Calculations on SnS2 in I-42d with r²SCAN yield a volume of the conventional unit cell of 345.5 Å³ and a number of atoms in the cell of 12.